compound; space group; theory; result
Ge2TeSe; Pm; r2SCAN+rVV10; "nearest neighbours (Ge–Se) 2.59 Å; nearest neighbours (Ge–Te) 2.81 Å"
OsBa₂LiN₄; P2₁/m; DFT-r2SCAN; "nearest neighbours (Os–N) 1.79 Å; nearest neighbours (Li–N) 1.93 Å; nearest neighbours (Ba–N) 2.77 Å"
Zr5C4N; Immm; DFT-r2SCAN; "nearest neighbours (Zr–C) 2.31 Å; nearest neighbours (Zr–N) 2.34 Å"
Ga₅Pt₂; C2/c; DFT-r2SCAN; nearest neighbours (Pt–Ga) 2.50 Å
C2H5FeN2O2S; P21/c; r2SCAN+rVV10; "nearest neighbours (C–H) 1.09 Å; nearest neighbours (O–N) 1.17 Å; nearest neighbours (Fe–N) 1.64 Å; nearest neighbours (C–S) 1.84 Å"
NaSrP3O9; P-1; DFT-r2SCAN; "nearest neighbours (P–O) 1.48 Å; nearest neighbours (Na–O) 2.26 Å; nearest neighbours (Sr–O) 2.46 Å"
NTe₂O₇; Pnma; r2SCAN+rVV10; "nearest neighbours (N–O) 1.23 Å; nearest neighbours (Te–O) 1.90 Å"
V4ZnSnC2; P-6m2; DFT-r2SCAN; "nearest neighbours (V–C) 2.02 Å; nearest neighbours (V–Zn) 2.74 Å; nearest neighbours (V–Sn) 2.86 Å"
Zn₂CuCa₃; Pnma; DFT-r2SCAN; "nearest neighbours (Cu–Zn) 2.52 Å; nearest neighbours (Ca–Cu) 3.00 Å"
GaNi₁₆Sr₂; R3m; DFT-r2SCAN; "nearest neighbours (Ni–Ga) 2.33 Å; nearest neighbours (Ni–Ni) 2.37 Å; nearest neighbours (Sr–Ni) 3.00 Å"
Te₃Br; P1̄; r2SCAN+rVV10; "nearest neighbours (Te–Te) 2.82 Å; nearest neighbours (Te–Br) 3.00 Å"
Sc5Pd2Al4; Pbam; DFT-r2SCAN; "nearest neighbours (Sc–Pd) 2.68 Å; nearest neighbours (Pd–Al) 2.75 Å; nearest neighbours (Sc–Al) 2.96 Å"
Co₂Y₇S₂; Imm2; DFT-r2SCAN; "nearest neighbours (Y–Co) 2.82 Å; nearest neighbours (Y–S) 2.88 Å"
ScAl2B28; P1; DFT-r2SCAN; "nearest neighbours (B–B) 1.72 Å; nearest neighbours (Al–B) 2.03 Å; nearest neighbours (Sc–B) 2.41 Å"
W₂Ta₄Ti₅; P1̄; DFT-r2SCAN; "nearest neighbours (Ti–W) 2.69 Å; nearest neighbours (Ta–W) 2.71 Å"
GdF3; Pnma; DFT-r2SCAN; nearest neighbours (Gd–F) 2.34 Å
SrLaPSe; R3m; r2SCAN+rVV10; "nearest neighbours (La–P) 2.94 Å; nearest neighbours (Sr–P) 3.11 Å; nearest neighbours (La–Se) 3.13 Å"
Ti₃HfSc₂N₆; C2/m; DFT-r2SCAN; "nearest neighbours (Ti–N) 2.13 Å; nearest neighbours (Hf–N) 2.21 Å; nearest neighbours (Sc–N) 2.21 Å"
Au₂SrLi₂Sb₂; R3̄m; DFT-r2SCAN; "nearest neighbours (Au–Sb) 2.71 Å; nearest neighbours (Li–Sb) 2.88 Å; nearest neighbours (Sr–Sb) 3.46 Å"
HfZrCSb; P-3m1; DFT-r2SCAN; "nearest neighbours (Hf–C) 2.31 Å; nearest neighbours (Zr–C) 2.33 Å; nearest neighbours (Hf–Sb) 2.98 Å"
Li13Sn5; P-3m1; DFT-r2SCAN; "nearest neighbours (Li–Sn) 2.76 Å; nearest neighbours (Li–Li) 2.79 Å"
Cd₂P₃I; C2/c; DFT-r2SCAN; "nearest neighbours (P–P) 2.19 Å; nearest neighbours (Cd–P) 2.61 Å; nearest neighbours (Cd–I) 3.03 Å"
Bi₂Pt₅; C2/c; DFT-r2SCAN; "nearest neighbours (Pt–Pt) 2.69 Å; nearest neighbours (Pt–Bi) 2.73 Å"
U₄BaO₁₀; I4/mmm; r2SCAN+U; "nearest neighbours (U–O) 2.21 Å; nearest neighbours (Ba–O) 2.68 Å"